Calculated properties

Compound  Space group  Theory  net spin moment [μ_B/atom]
Na4CoAuO5  Cmcm  r2SCAN+U  0.00
KBiCuBr6  C2  r2SCAN+rVV10  0.00
Cr2MoRh9  P-3m1  optB88-vdW  0.26
Ti2V2C3  R-3m  r2SCAN  0.00